Computed values

## LaYCu10 (Pmmm)
r2SCAN results
total magnetic moment per formula unit: 0.00 μB

## Sc5MgGa3 (P63/mcm)
r2SCAN results
magnetic moment: 0.00 μB/formula unit

## TiFe2Al (P4/mmm)
WC results
total magnetic moment per formula unit: 0.21 μB

## rutile-type vanadium(II) fluoride
r2SCAN+rVV10 results
magnetic moment: 0.00 μB per formula unit

## ZrTaV2Se6 (P3)
r2SCAN+rVV10 results
remark: the magnetic order is undecided
magnetic moment per formula unit: 2.08 μB

## PbPr2Sc2O7 (I4/mmm)
PBEsol results
remark: another spin order may be lower
total spin moment: 4.00 μB per formula unit

## Lu2PaNbO8 (I-4)
HSE06 results
magnetic moment: 0.00 μB per formula unit

## cubic perovskite CsCaF3 (Pm-3m)
r2SCAN+rVV10 results
total magnetization per formula unit: 0.00 μ_B

## AgGaTeSe (Cc)
r2SCAN+rVV10 results
magnetic moment per formula unit: 0.00 μB

## Y2HgO4 (C2/m)
HSE06 results
magnetic moment per formula unit: 0.00 μB

## Zn2AuAlSe4 (I-42m)
r2SCAN results
total magnetization: 0.00 μB per formula unit

## SrPb2MnCl8 (P2/m)
r2SCAN+U+rVV10 results
total magnetization: 0.00 μB per formula unit